{"formula": "NaLiCu2S2", "sg": "P-42m", "xc": "HSE06", "total spin moment [μB/formula unit]": 0.00}
{"formula": "SrY4S5", "sg": "I4/mmm", "xc": "r²SCAN", "total spin moment [μB/formula unit]": 0.00}